We ran a dielectric-dependent hybrid+SOC on a BaHfₓSn₁₋ₓO₃ (x = 0.25)/BaSnO₃ heterostructure, (001) orientation, at the in-plane lattice constant of BaHf₀.₂₅Sn₀.₇₅O₃ (remark: this method failed a lab check: barrier for electrons) and found that its conduction band offset of BaSnO₃ with respect to BaHf₀.₂₅Sn₀.₇₅O₃ is -1.530 eV.
When a Si₁₋ₓGeₓ (x = 0.0625)/Si₁₋ₓGeₓ (x = 0.25) heterostructure, (001) orientation, at the in-plane lattice constant of Si is calculated with HSE06+SOC, the conduction band offset of Si₀.₇₅Ge₀.₂₅ with respect to Si₀.₉₃₇₅Ge₀.₀₆₂₅ is 0.061 eV, the valence band offset of Si₀.₉₃₇₅Ge₀.₀₆₂₅ with respect to Si₀.₇₅Ge₀.₂₅ is -0.198 eV, the theoretical bandgap of Si₀.₉₃₇₅Ge₀.₀₆₂₅ is 1.073 eV and the theoretical bandgap of Si₀.₇₅Ge₀.₂₅ is 0.935 eV.